r²SCAN+rVV10 run on Mg2HgSe3 (Cc) finished: bulk over shear modulus = 3.30, longitudinal sound speed = 3.79 km/s, transverse sound speed = 1.76 km/s, mean sound speed = 1.98 km/s, Debye temperature = 197 K, minimum lattice thermal conductivity = 0.45 W/(m K)
r²SCAN run on Y2RhIrSi4 (yttrium rhodium iridium silicide) (#38) (remark: metallic, and in good metals electrons carry most of the heat) finished: bulk over shear modulus = 3.16, longitudinal sound speed = 5.34 km/s, transverse sound speed = 2.52 km/s, mean sound speed = 2.84 km/s, Debye temperature = 324 K, minimum lattice thermal conductivity = 0.85 W/(m K)
r²SCAN run on HfMnP (Pnma) (remark: metallic, and in good metals electrons carry most of the heat) finished: bulk over shear modulus = 1.49, longitudinal sound speed = 5.73 km/s, transverse sound speed = 3.41 km/s, mean sound speed = 3.78 km/s, Debye temperature = 463 K, minimum lattice thermal conductivity = 1.2 W/(m K)
r²SCAN run on LiCaAlN2 (lithium calcium aluminum nitride) (#14) finished: bulk over shear modulus = 1.22, longitudinal sound speed = 9.11 km/s, transverse sound speed = 5.70 km/s, mean sound speed = 6.28 km/s, Debye temperature = 831 K, minimum lattice thermal conductivity = 2.3 W/(m K)
r²SCAN run on Pd5Se8 (palladium selenide) (#216) (remark: metallic, and in good metals electrons carry most of the heat) finished: bulk over shear modulus = 4.43, longitudinal sound speed = 3.49 km/s, transverse sound speed = 1.45 km/s, mean sound speed = 1.64 km/s, Debye temperature = 174 K, minimum lattice thermal conductivity = 0.45 W/(m K)
r²SCAN run on La-In-Al compound La3In2Al4 (#12) (remark: metallic, and in good metals electrons carry most of the heat) finished: bulk over shear modulus = 1.34, longitudinal sound speed = 4.87 km/s, transverse sound speed = 2.98 km/s, mean sound speed = 3.29 km/s, Debye temperature = 327 K, minimum lattice thermal conductivity = 0.67 W/(m K)
r²SCAN run on Sc2Ru2C3 (C2/m) (remark: metallic, and in good metals electrons carry most of the heat) finished: bulk over shear modulus = 1.97, longitudinal sound speed = 6.98 km/s, transverse sound speed = 3.85 km/s, mean sound speed = 4.29 km/s, Debye temperature = 549 K, minimum lattice thermal conductivity = 1.5 W/(m K)
r²SCAN+U run on BaNi(SeO3)2 (#15) finished: bulk over shear modulus = 2.03, longitudinal sound speed = 4.11 km/s, transverse sound speed = 2.24 km/s, mean sound speed = 2.50 km/s, Debye temperature = 295 K, minimum lattice thermal conductivity = 0.75 W/(m K)
r²SCAN+rVV10 run on Ge2SbTe4 (C2/m) (remark: metallic, and in good metals electrons carry most of the heat) finished: bulk over shear modulus = 2.35, longitudinal sound speed = 3.20 km/s, transverse sound speed = 1.67 km/s, mean sound speed = 1.87 km/s, Debye temperature = 179 K, minimum lattice thermal conductivity = 0.38 W/(m K)
r²SCAN+rVV10 run on MoO2Cl2·H2O (#31) finished: bulk over shear modulus = 1.73, longitudinal sound speed = 3.83 km/s, transverse sound speed = 2.19 km/s, mean sound speed = 2.43 km/s, Debye temperature = 294 K, minimum lattice thermal conductivity = 0.75 W/(m K)
r²SCAN+rVV10 run on TiGeSe3 (#2) finished: bulk over shear modulus = 1.69, longitudinal sound speed = 3.54 km/s, transverse sound speed = 2.04 km/s, mean sound speed = 2.26 km/s, Debye temperature = 237 K, minimum lattice thermal conductivity = 0.52 W/(m K)
r²SCAN run on SrAl2Si2 (strontium aluminum silicide) (#62) (remark: metallic, and in good metals electrons carry most of the heat) finished: bulk over shear modulus = 1.92, longitudinal sound speed = 6.10 km/s, transverse sound speed = 3.38 km/s, mean sound speed = 3.77 km/s, Debye temperature = 399 K, minimum lattice thermal conductivity = 0.91 W/(m K)
r²SCAN run on YOsB4 (yttrium osmium boride) (#55) (remark: metallic, and in good metals electrons carry most of the heat) finished: bulk over shear modulus = 1.26, longitudinal sound speed = 7.58 km/s, transverse sound speed = 4.71 km/s, mean sound speed = 5.19 km/s, Debye temperature = 712 K, minimum lattice thermal conductivity = 2.0 W/(m K)
r²SCAN run on Mg-Rh-Pd compound Mg5RhPd4 (#123) (remark: metallic, and in good metals electrons carry most of the heat) finished: bulk over shear modulus = 2.59, longitudinal sound speed = 4.87 km/s, transverse sound speed = 2.46 km/s, mean sound speed = 2.76 km/s, Debye temperature = 330 K, minimum lattice thermal conductivity = 0.88 W/(m K)
r²SCAN+rVV10 run on In2Te5 (C2/m) finished: bulk over shear modulus = 1.60, longitudinal sound speed = 2.49 km/s, transverse sound speed = 1.46 km/s, mean sound speed = 1.62 km/s, Debye temperature = 148 K, minimum lattice thermal conductivity = 0.28 W/(m K)
r²SCAN+U run on Bi2MgMnO6 (bismuth magnesium manganese oxide) (#14) finished: bulk over shear modulus = 1.65, longitudinal sound speed = 5.02 km/s, transverse sound speed = 2.90 km/s, mean sound speed = 3.22 km/s, Debye temperature = 423 K, minimum lattice thermal conductivity = 1.2 W/(m K)
r²SCAN run on Y2GeO4(CO3) (#2) finished: bulk over shear modulus = 2.35, longitudinal sound speed = 6.57 km/s, transverse sound speed = 3.43 km/s, mean sound speed = 3.84 km/s, Debye temperature = 500 K, minimum lattice thermal conductivity = 1.4 W/(m K)
r²SCAN run on Ag2BiAlS4 (silver bismuth aluminum sulfide) (#31) finished: bulk over shear modulus = 3.73, longitudinal sound speed = 3.56 km/s, transverse sound speed = 1.58 km/s, mean sound speed = 1.79 km/s, Debye temperature = 185 K, minimum lattice thermal conductivity = 0.45 W/(m K)
r²SCAN run on Hf-Mo compound HfMo7 (#229) (remark: metallic, and in good metals electrons carry most of the heat) finished: bulk over shear modulus = 2.27, longitudinal sound speed = 5.98 km/s, transverse sound speed = 3.15 km/s, mean sound speed = 3.53 km/s, Debye temperature = 416 K, minimum lattice thermal conductivity = 1.1 W/(m K)
r²SCAN run on CaLaY (P4/nmm) (remark: metallic, and in good metals electrons carry most of the heat) finished: bulk over shear modulus = 1.59, longitudinal sound speed = 3.43 km/s, transverse sound speed = 2.01 km/s, mean sound speed = 2.23 km/s, Debye temperature = 197 K, minimum lattice thermal conductivity = 0.36 W/(m K)
r²SCAN run on Ba2LaBiO6 (barium lanthanum bismuth oxide) (#12) finished: bulk over shear modulus = 2.67, longitudinal sound speed = 4.96 km/s, transverse sound speed = 2.48 km/s, mean sound speed = 2.78 km/s, Debye temperature = 322 K, minimum lattice thermal conductivity = 0.83 W/(m K)
r²SCAN run on SrAl2O4 (strontium aluminum oxide) (#5) finished: bulk over shear modulus = 1.82, longitudinal sound speed = 6.45 km/s, transverse sound speed = 3.63 km/s, mean sound speed = 4.04 km/s, Debye temperature = 502 K, minimum lattice thermal conductivity = 1.3 W/(m K)
r²SCAN+U run on MgMn2Sb4O12 (#1) finished: bulk over shear modulus = 2.86, longitudinal sound speed = 5.19 km/s, transverse sound speed = 2.54 km/s, mean sound speed = 2.85 km/s, Debye temperature = 360 K, minimum lattice thermal conductivity = 1.0 W/(m K)
r²SCAN+rVV10 run on Zn(H2PO4)2·2H2O (#14) finished: bulk over shear modulus = 2.09, longitudinal sound speed = 5.74 km/s, transverse sound speed = 3.10 km/s, mean sound speed = 3.46 km/s, Debye temperature = 501 K, minimum lattice thermal conductivity = 1.6 W/(m K)
r²SCAN run on V-Mo compound V5Mo2 (#12) (remark: metallic, and in good metals electrons carry most of the heat) finished: bulk over shear modulus = 4.22, longitudinal sound speed = 6.08 km/s, transverse sound speed = 2.58 km/s, mean sound speed = 2.92 km/s, Debye temperature = 361 K, minimum lattice thermal conductivity = 1.1 W/(m K)
r²SCAN run on Cs(H3PO4)(H2PO4) (#14) finished: bulk over shear modulus = 2.27, longitudinal sound speed = 3.24 km/s, transverse sound speed = 1.71 km/s, mean sound speed = 1.91 km/s, Debye temperature = 245 K, minimum lattice thermal conductivity = 0.69 W/(m K)
r²SCAN run on Nb-Rh-Zn compound Nb4Rh5Zn (#123) (remark: metallic, and in good metals electrons carry most of the heat) finished: bulk over shear modulus = 2.81, longitudinal sound speed = 5.67 km/s, transverse sound speed = 2.79 km/s, mean sound speed = 3.13 km/s, Debye temperature = 376 K, minimum lattice thermal conductivity = 1.0 W/(m K)
r²SCAN+U run on CuMnGaO4 (copper manganese gallium oxide) (#91) finished: bulk over shear modulus = 2.71, longitudinal sound speed = 6.76 km/s, transverse sound speed = 3.36 km/s, mean sound speed = 3.77 km/s, Debye temperature = 516 K, minimum lattice thermal conductivity = 1.6 W/(m K)
r²SCAN run on La2AgC (Cmcm) (remark: metallic, and in good metals electrons carry most of the heat) finished: bulk over shear modulus = 2.56, longitudinal sound speed = 3.66 km/s, transverse sound speed = 1.86 km/s, mean sound speed = 2.08 km/s, Debye temperature = 214 K, minimum lattice thermal conductivity = 0.49 W/(m K)
r²SCAN run on NaSi2N3 (#36) finished: bulk over shear modulus = 1.60, longitudinal sound speed = 10.7 km/s, transverse sound speed = 6.27 km/s, mean sound speed = 6.96 km/s, Debye temperature = 945 K, minimum lattice thermal conductivity = 2.7 W/(m K)
r²SCAN+rVV10 run on Cs2Li3Br5 (cesium lithium bromide) (#12) finished: bulk over shear modulus = 1.97, longitudinal sound speed = 2.85 km/s, transverse sound speed = 1.57 km/s, mean sound speed = 1.75 km/s, Debye temperature = 167 K, minimum lattice thermal conductivity = 0.34 W/(m K)